Simulation summary

K2PtS2(011) deposited on GaAs(100)
functional: r2SCAN+rVV10
work of separation: 0.657 J/m²
shortest distance across: 2.52 Å
interface dipole: -2.65 eV

α-W(110) deposited on La2Hf2O7(110)
functional: r2SCAN+rVV10
remark: this method failed a lab check: work of separation
work of separation: 1.14 J/m²

Cu2CdGeTe4(110) deposited on Hf2N2S(01-11)
functional: r2SCAN+rVV10
work of separation: 0.64 J/m²
shortest distance across: 1.89 Å
interface dipole: 0.02 eV

CoSi(110)–In(101) interface
functional: r2SCAN+rVV10
work of separation: 1.59 J/m²
work of adhesion (at most twice the metal's surface energy): 1.03 J/m²
contact angle: 0 degrees
spacing: 1.72 Å

P21/c Ag2SiS3(001) on Pm-3m BaSnO3(100)
functional: r2SCAN+rVV10
work of separation: 0.784 J/m²
shortest distance across: 2.40 Å
interface dipole: 0.540 eV

Ti3AlC(110) deposited on AlInN2(100) [wurtzite (11-20)]
functional: r2SCAN+rVV10
remark: this method failed a lab check: work of separation
work of separation: 4.03 J/m²

TiIr3(111) deposited on ZrB2(0001)
functional: r2SCAN+rVV10
work of separation: 5.87 J/m²
shortest distance across: 2.22 Å
contact potential: -1.10 eV

NaCl(100) deposited on SrMoO4(001)
functional: r2SCAN+rVV10
work of separation: 0.595 J/m²
shortest distance across: 2.30 Å
interface dipole: -0.415 eV

Fm-3m Au(111) on Pnma PtSi(011)
functional: r2SCAN+rVV10
work of separation: 2.41 J/m²
shortest distance across: 2.37 Å
contact potential: 0.0880 eV

P4/nmm LaCuOS(001) on Pnma AlO2H(100)
functional: r2SCAN+rVV10
work of separation: 0.60 J/m²
shortest distance across: 2.14 Å
interface dipole: 0.96 eV

SiGe(110) deposited on BaO2(001)
functional: r2SCAN+rVV10
work of separation: 1.43 J/m²
shortest distance across: 1.57 Å
interface dipole: 0.70 eV

In(001) deposited on Zr2Si(001)
functional: r2SCAN+rVV10
work of separation: 2.55 J/m²
shortest distance across: 3.01 Å
contact potential: -0.0455 eV

Zr(0001) deposited on GeS2(001)
functional: r2SCAN+rVV10
remark: this method failed a lab check: work of separation
work of separation: 3.41 J/m²

Pnma Cr3C2(001) on Fm-3m Rh2P(100)
functional: r2SCAN+rVV10
work of separation: 5.33 J/m²
shortest distance across: 2.18 Å
contact potential: 0.08 eV

P63/mmc Sc2O2S(0001) on 4H SiC(0001)A
functional: r2SCAN+rVV10
work of separation: 3.94 J/m²
shortest distance across: 1.71 Å
interface dipole: 0.04 eV

Au(111) deposited on Na2O(111), fit 2
functional: r2SCAN+rVV10
remark: this method failed a lab check: work of separation
work of separation: 0.668 J/m²